DFT results

Task: estimate the DFT (r2SCAN) result for Sr<sub>4</sub>MgSi<sub>2</sub>N<sub>6</sub> [Fddd] (at 600 K).
Answer: v<sub>median</sub> of heat carriers along the axis of largest κ 3.3 km s⁻¹ and median phonon scattering time for heat-carrying modes in the direction of best heat conduction 0.50 ps

Q: What does r²SCAN+rVV10 give for Cs<sub>2</sub>NaScP<sub>2</sub> [Ibam] (at 600 K)?
A: The v<sub>median</sub> of heat carriers along the axis of largest κ is 1.6 km s⁻¹ and the median phonon scattering time for heat-carrying modes in the direction of best heat conduction is 2.6 ps.

Task: estimate the DFT (r2SCAN) result for NaErS<sub>2</sub> [R-3m] (at 600 K).
Answer: v<sub>median</sub> of heat carriers along the axis of largest κ 1.6 km s⁻¹ and median phonon scattering time for heat-carrying modes in the direction of best heat conduction 3.9 ps

Q: What does DFT (r2SCAN) give for Ba<sub>3</sub>Hf<sub>2</sub>O<sub>5</sub>S<sub>2</sub> [I4/mmm] (at 300 K)?
A: The v<sub>median</sub> of heat carriers along the axis of largest κ is 2.0 km s⁻¹ and the median phonon scattering time for heat-carrying modes in the direction of best heat conduction is 7.0 ps.

Task: estimate the r²SCAN+rVV10 result for Ba<sub>5</sub>CrN<sub>5</sub> [C2/m] (at 600 K).
Answer: v<sub>median</sub> of heat carriers along the axis of largest κ 1.9 km s⁻¹ and median phonon scattering time for heat-carrying modes in the direction of best heat conduction 12 ps

Q: What does DFT (r2SCAN) give for Ag3Mg2PtO6 [C2/m] (at 300 K)?
A: The median group velocity v<sub>g</sub> of the heat carriers in the most thermally resistive direction is 1.8 km s⁻¹ and the median τ of heat-carrying phonons along the direction of lowest κ is 29 ps.

Q: What does DFT (r2SCAN) give for BaAgB<sub>9</sub>O<sub>15</sub> [R3c] (at 300 K)?
A: The median group velocity v<sub>g</sub> of the heat carriers in the most thermally resistive direction is 1.6 km s⁻¹.

Task: estimate the DFT (r2SCAN) result for LaZnSbO [P4/nmm] (at 600 K).
Answer: v<sub>median</sub> of heat carriers along the axis of largest κ 1.8 km s⁻¹ and median phonon scattering time for heat-carrying modes in the direction of best heat conduction 3.0 ps